DFT results

Crystal & Symmetry & Theory & Remark & ΔE (vs. Fd$\bar{3}$m phase) [meV per atom] \\
\hline
Ti$_2$C & No. 60 & HSE06 hybrid DFT & doubtful: it includes the strain energy of another functional's geometry & 72.41 \\